ZrPtSe₄ in P2/c, no. 13 by r2SCAN+rVV10 => volume of the unit cell 285.4 Å³, number of atoms in the cell 12, volume per atom 23.78 Å³
AgAlCl4 in P-42c by DFT (PBE) => volume of the unit cell 370.1 Å³, number of formula units Z 2
Fr2TcBr6 in Fm-3m by r2SCAN+rVV10 => volume of the unit cell 1245 Å³, number of atoms in the cell 36
Rb₂CsOCl in I4/mcm, no. 140 by DFT (PBEsol) => volume of the unit cell 633.6 Å³, number of formula units Z 4
Rh₂LaB₂N in I4/mmm, no. 139 by PET-OMat-S (machine-learned potential) => volume of the unit cell 152.7 Å³, number of atoms in the cell 12, volume per atom 12.72 Å³
Na2ZnSiTe4 in I-4 by PET-OMat-S (machine-learned potential) => volume of the unit cell (16 atoms) 545.0 Å³
CuLa₃SiS₇ in P6₃, no. 173 by r2SCAN+rVV10 => volume of the unit cell (24 atoms) 535.7 Å³
Rb3SmP2S8 in P21 by r2SCAN+rVV10 => volume of the unit cell 739.8 Å³, number of atoms in the cell 28
AlPtO₄ in Cmmm, no. 65 by WC => volume of the unit cell (Z = 2) 119.0 Å³
TiHf₂C₃ in P3̄m1, no. 164 by r2SCAN meta-GGA => volume of the unit cell 70.38 Å³, number of formula units Z 1
CdZnMg₂O₄ in I4̄, no. 82 by DFT-LDA => volume of the unit cell 200.7 Å³, number of atoms in the cell 16, volume per atom 12.54 Å³
FeMnO₃ in Cm, no. 8 by r2SCAN meta-GGA => volume of the unit cell (30 atoms) 391.2 Å³, volume per atom 13.04 Å³
TcCaBa₂O₆ in I4/m, no. 87 by r2SCAN meta-GGA => volume of the unit cell (Z = 2) 291.6 Å³
CoEr₄Si₁₂ in Im3̄m, no. 229 by DFT (PBE) => volume of the unit cell (Z = 2) 558.3 Å³
Sn₄Au₃InSr₂ in P4̄m2, no. 115 by PET-OMAD-S (machine-learned potential) => volume of the unit cell 251.6 Å³, number of formula units Z 1, volume per atom 25.16 Å³
Cu2CdZnO4 in P4/mmm by SevenNet-l3i5 (machine-learned potential) => volume of the unit cell 86.61 Å³, number of atoms in the cell 8, volume per atom 10.83 Å³
GaCd₂LiTe₄ in I4̄, no. 82 by DFT-LDA => volume of the unit cell (Z = 2) 489.9 Å³
Zr₂LaNaO₆ in Pmn2₁, no. 31 by r2SCAN meta-GGA => volume of the unit cell (20 atoms) 269.0 Å³, volume per atom 13.45 Å³
V₂Y₂O₇ in Fd3̄m, no. 227 by r2SCAN meta-GGA => volume of the unit cell 998.8 Å³, number of atoms in the cell 88, volume per atom 11.35 Å³
MnAgSe₂ in P3̄m1, no. 164 by SevenNet-0 (machine-learned potential) => volume of the unit cell (4 atoms) 83.18 Å³, volume per atom 20.80 Å³
AuNiBa₆ in P3̄1c, no. 163 by r2SCAN meta-GGA => volume of the unit cell (16 atoms) 816.3 Å³, volume per atom 51.02 Å³
PuNpB₈ in Cmmm, no. 65 by r2SCAN meta-GGA => volume of the unit cell 410.4 Å³, number of formula units Z 4
BaAg₂Cs₂I₆ in C2/m, no. 12 by r2SCAN+rVV10 => volume of the unit cell 1044 Å³, number of formula units Z 2
Cu₂Ba₂O₅ in Pna2₁, no. 33 by r2SCAN+U+rVV10 => volume of the unit cell 582.8 Å³, number of formula units Z 4